tetragonal BaZrPt in P4/nmm was studied in r2SCAN, where its width of the photon-energy range with hyperbolic dispersion equals 0.00 eV and its mean interband ε″ (800–2500 nm) equals 17. Within HSE06, monoclinic Sr2AmNbO6 in P21/c is found to have a calculated smallest direct gap of 2.76 eV. Within r2SCAN, monoclinic ZnGa2Al4 in P21/m is found to have a mean Bader atomic volume of zinc of 17.9 Å³, a mean Bader atomic volume of gallium of 20.0 Å³ and a mean Bader atomic volume of aluminum of 14.9 Å³. Within r2SCAN+rVV10, monoclinic BiSbTe3 in P21/m is found to have a Bi-projected ⟨ωph⟩ of 67 1/cm, a Sb-projected ⟨ωph⟩ of 89 1/cm and a Te-projected ⟨ωph⟩ of 86 1/cm.